First-principles data

BaSrPd4Sn2 (P-6m2) / r²SCAN / energy of formation: -0.73 eV/atom
monoclinic MgNb₆O₁₆ (Cm, monoclinic) / r²SCAN / energy of formation: -2.89 eV/atom
cubic TiMn₄Co₈Si₃ (Pm3̄m, cubic) / r²SCAN / energy of formation: -0.44 eV/atom
Sr3Zn2Sn3 (Cmcm) / r²SCAN / energy of formation: -0.61 eV/atom
orthorhombic SbSeI (Pnma, orthorhombic) / optB88-vdW / energy of formation: -0.33 eV/atom; vs measured: formation enthalpy = -0.322 eV/atom (vapour pressure measurement)
Y10NiSb5 (Pmc21) / r²SCAN+rVV10 / energy of formation: -0.98 eV/atom
monoclinic Ti₂Pd₄Zn₃ (C2/m, monoclinic) / r²SCAN / energy of formation: -0.57 eV/atom
cubic Mn₂VGa (Fm3̄m, cubic) / r²SCAN / energy of formation: -0.31 eV/atom